Computed values

According to PBEsol+DMFT, CoAg (R3̄m) has a γel of 93.60 mJ/(mol K²).

According to PBEsol+DMFT, VSnSe₃Te (C2/m) (same cell size and shape as VPtSe₃Te) has a γel of 18.726 mJ/(mol K²).

According to PBEsol+DMFT, W₂Mo₂CrN₅ (P3m1) (pressure: 15 GPa) has a γel of 22.96 mJ/(mol K²).

At the PBEsol+DMFT level, TiCuAl (Imma) shows a γel of 16.212 mJ/(mol K²).

At the PBEsol+DMFT level, a (111) film of TiAl3 (about 11 Å thick, with Pt for the outermost Al) shows a γel of 6.000 mJ/(mol K²).

According to PBEsol+DMFT, Ta₃Pd (Pm3̄n) has a γel of 7.848 mJ/(mol K²).

At the PBEsol+DMFT level, a (0001) surface slab of Ti₆Bi₂N (about 14 Å thick, orientation given in the ordered crystal's axes, with arsenic in place of the outermost bismuth) shows a γel of 45.603 mJ/(mol K²).

According to PBEsol+DMFT, O3-sodium titanium disulfide (112̄0) (NaTiS2) (t_film = 6.9 Å) has a γel of 10.024 mJ/(mol K²).

According to PBEsol+DMFT, LaFeCN (P4/nmm) (at 10 GPa) has a γel of 4.368 mJ/(mol K²).

According to PBEsol+DMFT, YRh₃Ga₂ (P6/mmm) has a γel of 7.458 mJ/(mol K²).

According to PBEsol+DMFT, A15 Nb3Sn (Pm-3n) has a γel of 22.280 mJ/(mol K²). Experiment gives it a Sommerfeld coefficient of 54 mJ/(mol K²) (sintered powder, in 52 kG field, extrapolated to 0 K).

At the PBEsol+DMFT level, trinickel silicide (Ni3Si) (Fm3̄m) shows a γel of 7.620 mJ/(mol K²).